orpiment (As2S3) (P21/c), temperature: 300 by r²SCAN+rVV10 -> highest directional κ$_{L}$ at 300 K (r2SCAN+vdW) 6.1 W/m-K, average lattice thermal conductivity κ$_{L}$ at 300 K without isotope scattering (Boltzmann transport equation, r2SCAN) 3.24 W/m-K, r2SCAN BTE 4ph share of heat-carrying phonon scattering at T = 300 K 8.0 %, Λ$_{50}$ at 300 K (phonon BTE, r2SCAN) 21.2 nm, aa component of the lattice thermal conductivity tensor at 300 K (BTE with r2SCAN force constants) 2.66 W/m-K, lattice thermal conductivity along the b axis at 300 K (BTE, r2SCAN) 0.95 W/m-K [expt.: As2S3 (amorphous): thermal conductivity 0.16 W/(m K) (283 K)]
Mg$_{6}$PdGa$_{2}$ (P$\bar{6}$2m, no. 189) by DFT (r2SCAN) -> Pd 4d orbital occupancy per atom 9.7, palladium 4d band centre (filled states only, Fermi level at zero) -3.43 eV, Ga 4s orbital occupancy per atom 1.7, gallium 4s band centre (filled states only, Fermi level at zero) -6.12 eV, Ga 4p orbital occupancy per atom 3.3, gallium 4p band centre (filled states only, Fermi level at zero) -2.55 eV